First-principles data

Formula	Symmetry	Theory	Cell volume (Z = 2) [Å³]	Volume per atom [Å³]
Ta₂O₅	Cmmm	PET-MAD-S 1.6 (machine-learned potential)	193.0	13.79